First-principles data

KAgF2 (P63/mmc) by LDA (VWN) -> theoretical band gap 1.36 eV
rhombohedral BiFeO3, -1% uniaxial strain along [0001] by PBEsol+U -> magnetic moment 0.00 μB/atom [experimental value: BiFeO3 (perovskite): saturation moment per atom 0.01 μB (in a saturating field, 5 K, weak ferromagnetism of canted antiferromagnet, epitaxial film, SQUID magnetometry)]
La2IrPt3Al4 (P-4m2) by DFT-r2SCAN -> highest phonon energy 45 meV
2H-WS2, substitutional Mo on the W site paired with substitutional C on the S site by DFT-HSE06 -> binding energy (positive if they attract) (C_S(0) + Mo_W(0) → C_S–Mo_W(0)) -0.02 eV, binding energy (positive if they attract) (C_S(-1) + Mo_W(0) → C_S–Mo_W(-1)) -0.04 eV, binding energy (positive if they attract) (C_S(-2) + Mo_W(0) → C_S–Mo_W(-2)) -0.07 eV
La2ScPd4Sn3 (P-4m2) by DFT-r2SCAN -> states at the Fermi level 0.72 per eV per atom
FeSn2F11 (Ibam) by r²SCAN with spin–orbit coupling -> magnetic anisotropy constant 0.0020 MJ/m³, magnetic anisotropy energy 0.0023 meV per magnetic atom
Tl3Sc3ZrTe8 (R-3m) by r²SCAN+rVV10 -> mean Bader basin volume (Tl) 31.3 Å³, mean Bader basin volume (Sc) 11.9 Å³, mean Bader basin volume (Zr) 15.4 Å³, mean Bader basin volume (Te) 42.1 Å³
Ca6In2O (Fm-3m) by DFT-HSE06 -> sizes of the largest moments within atomic spheres (In) 0.11 μB
bixbyite-type Sm2O3 by DFT-r2SCAN -> electrons per atom (filled shells, Sm 5d) 1.2, band centre from the valence band top (filled shells, Sm 5d) -1.78 eV, electrons per atom (filled shells, O 2p) 4.9, band centre from the valence band top (filled shells, O 2p) -1.22 eV
melt-quenched amorphous (Al2O3)0.207(CaO)0.333(SiO2)0.333(P2O5)0.127 by r²SCAN with HSE06's shift (remark: a learned potential made the glass) -> theoretical Tauc gap 6.78 eV, refractive index at 633 nm 1.592
LaY2N3 (C2/m), holes in the valence band by r²SCAN with spin–orbit coupling (remark: The undoped crystal's own electrons and holes change the coefficient by 10 μV/K or more up to 10¹⁸ per cm³ at 600 K and up to 10¹⁹ at 900 K, and the second set's often at heavier doping and lower temperature too. Those values, of which some even have their sign reversed, hang on the gap, and on giving electrons and holes the same relaxation time. r2SCAN usually makes a gap too narrow. HSE06 gives these bands a gap of 1.04 eV) -> Seebeck coefficient at 900 K (doping 1e+18 per cm³) -144 μV/K, Seebeck coefficient at 900 K (doping 1e+19 per cm³) 218 μV/K, Seebeck coefficient at 900 K (doping 1e+20 per cm³) 385 μV/K, Seebeck coefficient at 900 K (doping 1e+21 per cm³) 205 μV/K
AgMgI3 (P-31m) by r²SCAN+rVV10 -> volume 33.6 Å³/atom
Rb2CuScCl6 (Fm-3m) by r²SCAN+rVV10 -> distance to the next valence band 0.00 eV
Pd8TeS (P-4), -1.6% biaxial strain in the (001) plane by CHGNet 0.3.0 (machine-learned potential) (remark: without LO-TO splitting) -> highest zone-center phonon 231 cm-1
HgCl2 (Pnnm) by DFT-r2SCAN -> density 5.29 g/cm³, energy above competing phases -88 meV/atom, cohesive energy 1.81 eV/atom [experimental value: HgCl2 (Pnma): density 5.4 g/cm³ (298 K), cohesive energy 529 kJ/mol (enthalpy of atomisation at 298.15 K)]
columbite-type MgV2O6 (Pbcn), substitutional Mo on the vanadium site by r²SCAN with HSE06 band edges (remark: further charges may be stable) -> zero phonon line (hole capture at charge 0) 2.64 eV, relaxation energy (hole capture at charge 0) 0.85 eV, mean phonon energy (hole capture at charge 0) 82 meV, lower bound on the Huang Rhys factor (hole capture at charge 0) 10.3, classical barrier to nonradiative capture (hole capture at charge 0) 0.94 eV, emission peak if radiative (hole capture at charge 0) 1.79 eV
Cs2La4Y2Ge5Se7 (P1) by DFT-r2SCAN -> shear modulus 18 GPa, Young's modulus 46 GPa
Gd3GaO6 (Cmc2_1), neutral vacant Ga site, Ga-rich by DFT-r2SCAN -> unrelaxed formation energy 9.62 eV, change of net moment 1 μB
CaZrGeO5 (P-1) by DFT-r2SCAN -> energy above hull 10 meV/atom, cohesive energy 6.21 eV/atom, density 4.43 g/cm³
Sc3GeTe2 (Fddd), (001) surface, 12.0 Å film by r²SCAN+SOC -> density of states within about 0.2 eV of the Fermi level 0.604 states/eV per atom
MgSn3O4 (C2/m), isolated sheet, 1 layer by rVV10 -> surface electron affinity 2.89 eV
Sr2BrCl3 (Amm2) by r²SCAN+rVV10 -> formation energy -2.73 eV/atom
Mn3Fe2Ge3 (P6_3/mcm), substitutional Os on the Fe site, 1 in 8 by MS-B86bl -> density of states within about 0.4 eV of the Fermi level 0.505 states/eV per atom, spin polarisation near the Fermi level -33.54 %, net spin moment of the cell 53.31 μB, largest spin moment on one atom 3.438 μB
C7H6O4S (P2_1/c) by r²SCAN+rVV10 -> mean Bader basin volume (C) 8.3 Å³, mean Bader basin volume (H) 5.2 Å³, mean Bader basin volume (O) 17.0 Å³, mean Bader basin volume (S) 23.6 Å³
SbO(AsO4) (P2_12_12_1) by DFT-r2SCAN -> vibrational free energy (50 K) 79 meV/atom, vibrational free energy (100 K) 78 meV/atom, vibrational free energy (200 K) 70 meV/atom, vibrational free energy (298 K) 55 meV/atom, vibrational free energy (600 K) -23 meV/atom, vibrational free energy (1000 K) -181 meV/atom
Sr3SnTe4 (P4/mmm) by r²SCAN+rVV10 shifted to the HSE06 gap -> onset of direct absorption at 10 per μm 1.47 eV, direct absorption at 589 nm 42 per μm, efficiency of an ideal solar cell 0.5 μm thick by direct absorption 32.4 %
1T-SnSe2 (P-3m1) by MPB, on r²SCAN+rVV10 with the gap of HSE06 -> least pitch of two waveguides at 1550 nm 1147 nm
BaIn2P2 (P63/mmc) by r²SCAN+rVV10 -> shear modulus 35 GPa, Young's modulus 87 GPa
melt-quenched amorphous In40O60 (at.%), substitutional C on the O site, mean over sites by DFT-r2SCAN (remark: the same calculation in HSE06 failed its lab check; a learned potential made the glass; only 1 of 6 sites gave a value) -> transition level above valence band (+2/0) 2.08 eV
TlCeO(PO4) (C2/c) by r²SCAN shifted to the HSE06 gap -> refractive index at 589 nm (nearly perpendicular to the bc plane) 1.99, refractive index at 589 nm (along b) 2.05, refractive index at 589 nm (at 7° from c) 2.13
Sc2TaN3 (Pnma) by DFT-r2SCAN -> elastic constant (C11) 509 GPa, elastic constant (C12) 119 GPa, elastic constant (C13) 157 GPa, elastic constant (C22) 554 GPa, elastic constant (C23) 121 GPa, elastic constant (C33) 510 GPa
AlB2-type ScB2 (P6/mmm) by DFT-r2SCAN -> resistivity rise at 300 K 0.56 % per K, resistivity at 77 K 0.22 μΩ cm, resistivity of 8nm wire along best of three axes at 300 K 20 μΩ cm, current weighted mean free path at 300 K 13 nm, Drude lifetime at 300 K 18 fs, electronic thermal conductivity by Wiedemann Franz at 300 K 84 W/(m K)